formula  symmetry  theory  conventional cell volume (Z = 2) [Å³]  volume per atom [Å³]
Sc2TaCo  Imm2  DFT (PBEsol)  140.9  17.61